crystal; symmetry; system; theory; defect's formation energy in mid-gap, under the growth that favours it [eV]
calcium magnesium tin telluride (Ca2MgSn3Te6); P-3m1; hydrogen interstitial; the study of a defect (r2SCAN, against HSE06's band edges); 1.52
CuAu-ordered Ga0.5Al0.5N; P-4m2; fluorine-for-nitrogen substitution; the study of a defect (r2SCAN, against HSE06's band edges); 2.20
Be2ZnSeS2; Cmc2_1; phosphorus-for-sulfur substitution; the study of a defect (r2SCAN+rVV10, against HSE06's band edges, with one trapped carrier's self-interaction removed); 0.24
alpha-Si3N4; P31c; Sc on Si's site; the study of a defect (r2SCAN, against HSE06's band edges, with one trapped carrier's self-interaction removed); 1.71